First-principles data

r²SCAN+U predicts that Y3Fe2Al3O12 garnet has a constant-volume heat capacity at 50 K of 30 J/(mol K), a constant-volume heat capacity at 100 K of 120 J/(mol K), a constant-volume heat capacity at 200 K of 276 J/(mol K), a constant-volume heat capacity at 298 K of 362 J/(mol K), a constant-volume heat capacity at 600 K of 456 J/(mol K) and a constant-volume heat capacity at 1000 K of 482 J/(mol K).

PBEsol+DMFT gives YCu2O4 (No. 88) a Sommerfeld coefficient γ of 18.725 mJ/(mol K²).

r²SCAN predicts that Ba3LaRh2O9 (P-3m1) has an energy above the convex hull of 8 meV atom⁻¹, a cohesive energy E_c of 5.36 eV per atom, a density of states at the Fermi energy of 0.33 per eV per atom, a band-structure Sommerfeld coefficient γ_band of 11.7 mJ/(mol K²) and a ρ_calc of 6.80 g cm⁻³.

PET-OMat, harmonic, on a structure that the potential relaxed and DFT didn't predicts that HfMn2C2 (No. 113) has an upper-to-lower edge frequency ratio of the lowest phonon band gap (machine-learning potential, 1 if no gap) of 1.07, an E_ZP (ML potential) of 63.6 meV atom⁻¹ and a harmonic lattice entropy at 298 K from ML force field phonons of 104.5 J/(mol K).

r²SCAN+rVV10, harmonic gives CsIn2Te4 (No. 2) an ω_upper/ω_lower of the lowest phonon gap (r2SCAN, 1 if none) of 1.14, a zero-point energy (ZPE) calculated with r2SCAN of 16.8 meV atom⁻¹ and a S_vib(298 K, r2SCAN) of 360.5 J/(mol K).

r²SCAN gives V4PtGa (Cmc21) an energy above the convex hull of 99 meV atom⁻¹, a cohesive energy E_c of 4.88 eV per atom, a density of states at the Fermi energy of 0.65 per eV per atom, a band-structure Sommerfeld coefficient γ_band of 9.24 mJ/(mol K²), a ρ_calc of 9.45 g cm⁻³ and a ΔE_f with SOC of -0.346 eV per atom.

r²SCAN gives ZrMnIn5 (P4/mmm) an energy above the convex hull of 46 meV atom⁻¹, a cohesive energy E_c of 3.16 eV per atom, a density of states at the Fermi energy of 0.32 per eV per atom, a band-structure Sommerfeld coefficient γ_band of 5.25 mJ/(mol K²) and a ρ_calc of 7.71 g cm⁻³.

r²SCAN gives Y2Co15Cu2 (No. 166) an energy above the convex hull of 29 meV atom⁻¹, a cohesive energy E_c of 4.63 eV per atom, a density of states at the Fermi energy of 0.67 per eV per atom, a band-structure Sommerfeld coefficient γ_band of 30.2 mJ/(mol K²) and a ρ_calc of 8.14 g cm⁻³.

r²SCAN gives Sr2NiP2 (C2/m) an energy above the convex hull of 68 meV atom⁻¹, a cohesive energy E_c of 4.04 eV per atom, a density of states at the Fermi energy of 0.41 per eV per atom, a band-structure Sommerfeld coefficient γ_band of 4.85 mJ/(mol K²) and a ρ_calc of 4.40 g cm⁻³.

r²SCAN gives MnZnAl2 (No. 119) an energy above the convex hull of 0.0 meV atom⁻¹, a cohesive energy E_c of 3.19 eV per atom, a density of states at the Fermi energy of 0.27 per eV per atom, a band-structure Sommerfeld coefficient γ_band of 2.56 mJ/(mol K²) and a ρ_calc of 5.16 g cm⁻³.

r²SCAN predicts that NaY3SiS7 (P63) has a constant-volume heat capacity at 50 K of 54 J/(mol K), a constant-volume heat capacity at 100 K of 146 J/(mol K), a constant-volume heat capacity at 200 K of 235 J/(mol K), a constant-volume heat capacity at 298 K of 266 J/(mol K), a constant-volume heat capacity at 600 K of 290 J/(mol K) and a constant-volume heat capacity at 1000 K of 296 J/(mol K).

r²SCAN predicts that Sr11Ca3 (No. 71) has an energy above the convex hull of 64 meV atom⁻¹, a cohesive energy E_c of 1.80 eV per atom, a density of states at the Fermi energy of 0.86 per eV per atom, a band-structure Sommerfeld coefficient γ_band of 28.3 mJ/(mol K²) and a ρ_calc of 2.34 g cm⁻³.

PBEsol+DMFT gives AgNiI4 (C2) (+1.5% shear strain between [010] and [100]) a Sommerfeld coefficient γ of 24.414 mJ/(mol K²).

r²SCAN predicts that Ba2Zn4Ge3Si (No. 115) has an energy above the convex hull of 24 meV atom⁻¹, a cohesive energy E_c of 3.03 eV per atom, a density of states at the Fermi energy of 0.27 per eV per atom, a band-structure Sommerfeld coefficient γ_band of 6.4 mJ/(mol K²) and a ρ_calc of 6.10 g cm⁻³.

PBEsol+DMFT gives Ti2CoZn(1 1 0) surface (No. 123) (10.6 Å thin film) a Sommerfeld coefficient γ of 18.980 mJ/(mol K²).

r²SCAN gives a-B40Mo54P6 (remark: a learned potential made the glass) a S_vib(300 K) of 2.59 k_B per atom and a ZPE of 62.8 meV atom⁻¹.